DFT results

| Crystal | Symmetry | System | Theory | Remark | Result | experiment |
|---|---|---|---|---|---|---|
| rhombohedral Sc$_2$Rh$_4$GaSn | R-3m, no. 166 | - | r²SCAN | - | distance between the nearest scandium and rhodium atoms 2.64 Å; distance between the nearest rhodium and gallium atoms 2.68 Å; distance between the nearest rhodium and tin atoms 2.74 Å | - |
| orthorhombic CsLiHgS$_2$ | Cmme, no. 67 | Li on the Hg site (Li$_\text{Hg}$) | r2SCAN+rVV10 with HSE06 band edges | - | zero-phonon line (ZPL) for electron capture at q = 0 2.38 eV; structural relaxation energy after a defect of charge 0 captures an electron 0.58 eV; average phonon energy for electron capture in charge state 0 30 meV; Huang–Rhys factor (lower bound) for electron capture in the 0 charge state 19.6; classical electron capture barrier ΔE$_b$ (initial charge 0) 1.39 eV; emission peak energy for radiative electron capture in charge state 0 1.80 eV | - |
| tetragonal Y$_2$Mg$_3$ | I4/mmm, no. 139 | - | r²SCAN | - | signed spin polarisation of the current (majority +, minority −) 0.00 %; minimum directional plasma frequency 2.90 eV; intraband plasma frequency maximised over crystal directions 3.95 eV; ρ × λ 21.8 10⁻¹⁶ Ω m²; resistivity × electron MFP, best axis 18.5 10⁻¹⁶ Ω m²; ρλ figure of merit along the least favorable axis 34.3 10⁻¹⁶ Ω m² | - |
| rhombohedral Ga$_2$Al$_5$As$_2$Sb$_5$ | R3m, no. 160 | - | PBEsol | - | ΔE$_f$ -0.18 eV/atom | - |
| NbRuRhPt | Pmmm | - | r²SCAN | - | L* value 85; CIELAB a* (+ red, − green) 0.00; CIELAB b* 1; C* 1 | - |
| 15R-silicon carbide | - | valence-band holes | HSE06+SOC | - | S at carrier concentration 1e+21 cm⁻³ and T = 600 K 113 uV/K | - |
| tetragonal MgCd$_2$ZnTe$_4$ | I-4, no. 82 | (102) surface plane | r2SCAN+rVV10 | - | surface energy 0.41 J/m2 | - |
| orthorhombic ZrNbZn$_6$ | Cmmm, no. 65 | chemically ordered, Cmmm | HSE06 | - | average DOS within approximately ±0.4 eV of the Fermi level 0.390 states/eV per atom | - |
| tetragonal MgMnPd$_2$ | I4/mmm, no. 139 | - | r²SCAN | - | Mn 3d PDOS per atom integrated over occupied states 5.4; barycentre of the filled part of the Mn 3d band referenced to the Fermi energy -3.64 eV; Pd 4d PDOS per atom integrated over occupied states 9.5; barycentre of the filled part of the Pd 4d band referenced to the Fermi energy -3.59 eV | - |
| SrCuAtO6 | P312 | - | r2SCAN+U | - | Cu quadrupolar coupling constant C$_Q$ (absolute value) 4.64 MHz; maximum copper nuclear quadrupole resonance (NQR) frequency 2.32 MHz; principal component of the electric field gradient at the astatine site 4.41 ×10²¹ V/m²; EFG asymmetry parameter η at the At site 0.00; principal component of the electric field gradient at the oxygen site 12.6 ×10²¹ V/m²; EFG asymmetry parameter η at the O site 0.80 | - |
| tetragonal TiCrC | P4/nmm, no. 129 | - | MACE-MPA-0 (machine-learned potential) | - | atomic volume 10.9 Å³ per atom | - |
| Sr$_{0.631}$Ba$_{0.369}$O | Fm-3m, no. 225 | randomly mixed alloy | HSE06 | - | calculated E$_g$ (with SOC) 3.97 eV | - |
| Ba3Tb2P4S16 | Pbcn | - | PBE | - | ΔE$_f$ -1.19 eV/atom | - |
| orthorhombic Y$_2$SnAs | Cmcm, no. 63 | - | r2SCAN+rVV10 | - | bulk modulus K 76 GPa | - |
| Ho2Cu2O2SeS | P4mm | - | HSE06 | 4f levels left out | calculated VBM–CBM gap 2.49 eV | - |
| film of monoclinic ZnAs$_2$(100) on orthorhombic Bi$_2$TeO$_6$(010) | - | - | r2SCAN+rVV10 | - | separation work 1.11 J/m2; minimum interfacial distance 1.94 Å; interface dipole -1.25 eV | - |
| orthorhombic BaCu$_2$Si$_3$ | Cmcm, no. 63 | - | r²SCAN | - | unscreened free-electron (Drude) plasma energy 3.69 eV; smallest principal Drude plasma energy ħω_p 2.80 eV; lowest plasmon energy 13.52 eV; solar absorptivity of the opaque material 47 %; daylight transmittance of a 10 nm film 27 %; spectral width of the hyperbolic regime 0.00 eV | - |
| HgCo(SCN)4 | I-4 | - | HSE06 | - | calculated min. direct gap 3.52 eV; calculated E$_g$ (with SOC) 3.33 eV | - |
| thortveitite-type indium disilicate | - | - | r²SCAN | - | calculated density 5.01 g cm⁻³; decomposition energy ΔE$_d$ (compound minus competing phases) -22 meV per atom; E$_{coh}$ 5.60 eV/atom | density = 5112 kg/m³ |
| triclinic Rb$_{12}$Th$_6$Se$_{19}$ | P1, no. 1 | - | r2SCAN+rVV10 | - | ΔE$_f$ -1.76 eV/atom | - |
| Ba4Nb2O9 | P63/m | - | r²SCAN | - | electron effective mass 1.20 m0 | - |
| TiSi2-type RuAl$_2$ | - | Si replacing Al (Si$_\text{Al}$), at the allowed chemical potentials that minimize its formation energy | r2SCAN with HSE06 band edges | - | E$_{form}$ (E$_F$ at midgap) 0.22 eV | - |
| hexagonal NiGe (nickel germanide) | P6$_3$/mmc, no. 194 | - | r²SCAN | - | maximum phonon wavenumber 324 cm⁻¹; DOS-weighted average phonon frequency ω$_{av}$ 179 cm⁻¹; first-moment Debye temperature 343 K; width of the widest forbidden frequency range between phonon bands 0 cm⁻¹; E$_{ZPE}$ 33.2 meV per atom; c$_v$ at 298 K 0.354 J g⁻¹ K⁻¹ | - |
| cubic Ba$_2$FePbO$_6$ | Fm-3m, no. 225 | under 3 GPa pressure | PBEsol+DMFT | not the ground state | long-time d-shell moment in the paramagnet (maximum over sites) 3.696 μ_B; maximum instantaneous local moment of a d shell 3.864 μ_B | - |
| tetragonal Ni$_2$IrInB | P4/mmm, no. 123 | - | r²SCAN | metallic, and in good metals electrons carry most of the heat | electronic contribution to the thermal conductivity (WF law, PBEsol, 300 K) 17 W m⁻¹ K⁻¹; longitudinal sound velocity v$_L$ 4.92 km s⁻¹; transverse speed of sound 2.29 km s⁻¹; average sound velocity 2.58 km s⁻¹; Debye temp. 330 K; lower limit of lattice thermal conductivity 0.97 W m⁻¹ K⁻¹ | - |
| tetragonal La$_2$MgPt$_3$Sn$_4$ | P-4m2, no. 115 | - | r²SCAN | - | σ$_{abs}$/V for a small spherical nanoparticle in water at λ = 400–700 nm 17 μm²/μm³; σ$_{abs}$/V for a small spherical nanoparticle in water at λ = 700–1350 nm 8.3 μm²/μm³ | - |
| tetragonal Ti$_2$NiZn | P4mm, no. 99 | - | r²SCAN | - | mean ε2 over 800–2500 nm (interband only, no Drude term) 29 | - |
| CaY5 | Cm | - | r²SCAN | - | plasma frequency 1.78 eV; root-mean-square Fermi velocity 2.22 ×10⁵ m/s; ρλ 36.7 ×10⁻¹⁶ Ω m²; lowest Drude plasma frequency 0.87 eV; largest principal plasma frequency 2.29 eV; ρλ product along the best axis 23.1 ×10⁻¹⁶ Ω m² | - |
| tetragonal Sr$_2$RhN | P4/mmm, no. 123 | - | r2SCAN+rVV10 | - | number of electrons outside the atoms per formula unit 0.16 | - |
| tetragonal Zr$_2$CuSi | I-4m2, no. 119 | - | r²SCAN | the magnetic order is undecided | net magnetization 0.00 μ_B/atom | - |
| tetragonal SrCa$_4$Zn | P4/mmm, no. 123 | - | r²SCAN | - | E$_{coh}$ 1.99 eV/atom; calculated density 2.26 g cm⁻³ | - |
| monoclinic Pd$_5$P | C2/m, no. 12 | - | r²SCAN | - | average Pd Bader charge -0.06 e; average P Bader charge 0.29 e | - |